[r²SCAN] Pa3Pd2Si4 (C2/m): absorption of a small sphere in water (400 to 700 nm) = 15 μm²/μm³, absorption of a small sphere in water (700 to 1350 nm) = 5.2 μm²/μm³
[SOGGA] ordered InP0.75Sb0.25 (Amm2), (100) biaxial strain, ε = +1.5%: lowest optical phonon at the zone centre (negative if imaginary) = 35.27 cm⁻¹
[HSE06 with spin–orbit coupling] MoP4 (C2/c), holes: highest power factor over relaxation time (with a coefficient of at least 100 microvolt per K, 900 K) = 18 ×10¹⁰ W/(m K² s)
[r²SCAN] PdMn2S4 (Fd-3m): interband ε2 (0.5 eV) = 33, interband ε2 (0.75 eV) = 27, interband ε2 (1 eV) = 23, interband ε2 (1.25 eV) = 20, interband ε2 (1.5 eV) = 15, interband ε2 (2 eV) = 11
[r²SCAN] La2PdPtSn4 (Amm2): electrons per atom (filled shells, Pt 5d) = 9.0, band centre from the Fermi level (filled shells, Pt 5d) = -3.76 eV, electrons per atom (filled shells, Sn 5s) = 1.4, band centre from the Fermi level (filled shells, Sn 5s) = -7.84 eV, electrons per atom (filled shells, Sn 5p) = 2.7, band centre from the Fermi level (filled shells, Sn 5p) = -3.05 eV
[r²SCAN] Nb2Te2Se (C2/m): calculated band gap = 0.0 eV
[r²SCAN] Zr5SiSb3 (P63/mcm), dilute-limit Ga incorporation (remark: it replaces Si): heat of solution at saturation = -0.01 eV, change of volume = 1.5 Å³ per solute atom
[r²SCAN] Cu2YbLiP2 (P-3m1), (10-10) face, top layer half a layer of LiYb, then CuP: work function = 2.8 eV
[GGA-PBEsol] Mg6SnPbNF (F-43m): lowest optical phonon at the zone centre (negative if imaginary) = 37.22 cm⁻¹
[HSE] K3YAc2S6 (C2/m): calculated least direct gap = 3.76 eV, calculated band gap with spin-orbit coupling = 3.54 eV, calculated least direct gap with spin-orbit coupling = 3.73 eV
[r²SCAN] RuBa3P3 (Cmce): volume = 30 Å³ per atom
[r²SCAN] SmO2H2Cl (Pnma), at a temperature of 300 K: frequency below which heat is carried in 100 nm grains (50%) = 75 cm-1
[r²SCAN] InMgCaSr (F-43m): mean Bader charge (Sr) = 1.20 e, mean Bader charge (Ca) = 1.28 e, mean Bader charge (Mg) = -0.48 e, mean Bader charge (In) = -2.00 e
[Stillinger-Weber (force field)] ZnHg2SeTe2 (Imm2), ε_[100] = -2.4%, uniaxial: lowest optical phonon at the zone centre (negative if imaginary) = 46.18 cm⁻¹
[r²SCAN] GaIr2CaAs (P4/nmm) (remark: metallic, and in good metals electrons carry most of the heat): bulk over shear modulus = 2.83, longitudinal sound speed = 4.54 km/s, transverse sound speed = 2.22 km/s, mean sound speed = 2.50 km/s, Debye temperature = 285 K, minimum lattice thermal conductivity = 0.73 W/(m K)
[r2SCAN+rVV10] C10H14Cl3NO5 (P21): energy above hull = 300 meV/atom, cohesive energy = 4.41 eV/atom, density = 1.69 g/cm³
[r²SCAN] Lu3LaS6 (P21/m): mean Bader basin volume (La) = 20.3 Å³, mean Bader basin volume (Lu) = 13.9 Å³, mean Bader basin volume (S) = 27.9 Å³
[r²SCAN] Na2Cr2O7 (P-1), (011) surface, ending in O over O and 2 O: filled surface states above valence top = 0.33 eV, tensile surface stress averaged over directions = 0.0 N/m
[r2SCAN+U] CoKB4O6F3 (P21/c): electrons per atom (filled shells, K 3p) = 6.0, band centre from the valence band top (filled shells, K 3p) = -11.54 eV, electrons per atom (filled shells, Co 3d) = 7.2, band centre from the valence band top (filled shells, Co 3d) = -1.96 eV, electrons per atom (filled shells, B 2p) = 1.0, band centre from the valence band top (filled shells, B 2p) = -6.29 eV
[r2SCAN+rVV10] HgRb4P2S8 (P-1): electron density of states mass = 1.8 m_e, effective density of conduction states at 300 K = 6.1e+19 per cm³, distance to the next conduction band = 0.06 eV, hole mass = 1.6 m_e, hole density of states mass = 2.4 m_e, effective density of valence states at 300 K = 9.2e+19 per cm³
[r2SCAN with spin–orbit coupling] TaBa2Li3N4 (C2/c): r2SCAN gap with the coupling = 2.82 eV
[rVV10] Ag2RuBr6 (R-3): lowest optical phonon at the zone centre (negative if imaginary) = 29.97 cm⁻¹
[r2SCAN+D3] non-crystalline As0.49Se0.43Ge0.08 (remark: a learned potential made the glass): formation energy = -0.023 eV/atom
[r²SCAN] CsTlB2H8 (R-3m): hole mass (in the ab plane) = 2.0 m_e, hole mass (along c) = 6.8 m_e